Q: What does DFT (r2SCAN) give for TaW5 (Cmmm, #65)?
A: The electric field gradient (EFG) V_zz at tantalum nuclei is -1.20 ×10²¹ V/m², the Ta quadrupolar asymmetry parameter η_Q is 0.31, the magnitude of the Ta quadrupole coupling constant is 92.1 MHz and the highest Ta NQR frequency is 19.5 MHz.

Q: What does DFT (r2SCAN) give for La2YAl2 (P4/mbm, #127)?
A: The electric field gradient (EFG) V_zz at aluminum nuclei is -0.41 ×10²¹ V/m², the Al quadrupolar asymmetry parameter η_Q is 0.60, the magnitude of the Al quadrupole coupling constant is 1.45 MHz and the highest Al NQR frequency is 0.411 MHz.

Q: What does DFT (r2SCAN) give for AgGeF5 (C2/c)?
A: The electric field gradient (EFG) V_zz at silver nuclei is -1.24 ×10²¹ V/m², the Ag quadrupolar asymmetry parameter η_Q is 0.56, the electric field gradient (EFG) V_zz at germanium nuclei is 13.2 ×10²¹ V/m², the Ge quadrupolar asymmetry parameter η_Q is 0.07, the magnitude of the Ge quadrupole coupling constant is 62.8 MHz and the highest Ge NQR frequency is 10.5 MHz.

Task: estimate the DFT (r2SCAN) result for LaHf2Ni9 (R-3m, #166).
Answer: electric field gradient (EFG) V_zz at lanthanum nuclei 3.61 ×10²¹ V/m², La quadrupolar asymmetry parameter η_Q 0.00, magnitude of the La quadrupole coupling constant 18.0 MHz, highest La NQR frequency 3.85 MHz, electric field gradient (EFG) V_zz at hafnium nuclei 7.61 ×10²¹ V/m² and Hf quadrupolar asymmetry parameter η_Q 0.00

Q: What does r²SCAN+U give for MnNbVO6 (Pca2_1, #29)?
A: The electric field gradient (EFG) V_zz at manganese nuclei is 1.77 ×10²¹ V/m², the Mn quadrupolar asymmetry parameter η_Q is 0.09, the magnitude of the Mn quadrupole coupling constant is 14.1 MHz, the highest Mn NQR frequency is 4.23 MHz, the electric field gradient (EFG) V_zz at niobium nuclei is 8.20 ×10²¹ V/m² and the Nb quadrupolar asymmetry parameter η_Q is 0.28.

Q: What does DFT (r2SCAN) give for Hf3Ni2PtZn3 (P-62m, #189)?
A: The electric field gradient (EFG) V_zz at hafnium nuclei is -5.03 ×10²¹ V/m², the magnitude of the Hf quadrupole coupling constant is 410 MHz, the highest Hf NQR frequency is 87.9 MHz, the electric field gradient (EFG) V_zz at nickel nuclei is 6.35 ×10²¹ V/m² and the Ni quadrupolar asymmetry parameter η_Q is 0.00.

Task: estimate the DFT (r2SCAN) result for CaPb2PtO6 (Cmmm, #65).
Answer: electric field gradient (EFG) V_zz at calcium nuclei 3.53 ×10²¹ V/m², Ca quadrupolar asymmetry parameter η_Q 0.40, magnitude of the Ca quadrupole coupling constant 3.48 MHz, highest Ca NQR frequency 0.734 MHz, electric field gradient (EFG) V_zz at lead nuclei 23.5 ×10²¹ V/m² and Pb quadrupolar asymmetry parameter η_Q 0.52

Q: What does DFT (r2SCAN) give for Ba5Sr2Ca4 (C2/m, #12)?
A: The electric field gradient (EFG) V_zz at strontium nuclei is -1.26 ×10²¹ V/m², the Sr quadrupolar asymmetry parameter η_Q is 0.47, the magnitude of the Sr quadrupole coupling constant is 9.31 MHz and the highest Sr NQR frequency is 1.52 MHz.

Q: What does r²SCAN+rVV10 give for SeI2 (Fd-3m, #227)?
A: The electric field gradient (EFG) V_zz at selenium nuclei is 0.00 ×10²¹ V/m², the electric field gradient (EFG) V_zz at iodine nuclei is 136 ×10²¹ V/m², the I quadrupolar asymmetry parameter η_Q is 0.00, the magnitude of the I quadrupole coupling constant is 2260 MHz and the highest I NQR frequency is 678 MHz.

Q: What does DFT (r2SCAN) give for Ti4BBi2 (I4/mcm)?
A: The electric field gradient (EFG) V_zz at titanium nuclei is -1.55 ×10²¹ V/m², the Ti quadrupolar asymmetry parameter η_Q is 0.68, the magnitude of the Ti quadrupole coupling constant is 9.24 MHz, the highest Ti NQR frequency is 1.88 MHz, the electric field gradient (EFG) V_zz at boron nuclei is 1.17 ×10²¹ V/m² and the B quadrupolar asymmetry parameter η_Q is 0.00.

Q: What does r²SCAN+rVV10 give for WTe3SeBr (P-1, #2)?
A: The electric field gradient (EFG) V_zz at tungsten nuclei is 6.40 ×10²¹ V/m², the W quadrupolar asymmetry parameter η_Q is 0.81, the electric field gradient (EFG) V_zz at selenium nuclei is 11.9 ×10²¹ V/m², the Se quadrupolar asymmetry parameter η_Q is 0.11, the electric field gradient (EFG) V_zz at bromine nuclei is 27.3 ×10²¹ V/m² and the Br quadrupolar asymmetry parameter η_Q is 0.40.

Q: What does r²SCAN+rVV10 give for C10H6Br2Cl2CuI2N2 (C2/c, #15)?
A: The electric field gradient (EFG) V_zz at bromine nuclei is 76.7 ×10²¹ V/m², the Br quadrupolar asymmetry parameter η_Q is 0.09, the magnitude of the Br quadrupole coupling constant is 573 MHz, the highest Br NQR frequency is 287 MHz, the electric field gradient (EFG) V_zz at chlorine nuclei is 12.5 ×10²¹ V/m² and the Cl quadrupolar asymmetry parameter η_Q is 0.34.